r2SCAN+rVV10 run on CdHgTe2 (R3m, No. 160), Mg(i) finished: insertion voltage V_ins (one Mg atom added) = -0.36 V, ΔV_rel(Mg_i) = 36.9 Å3, ΔM_tot of the cell on adding one Mg atom = 0.00 Bohr magnetons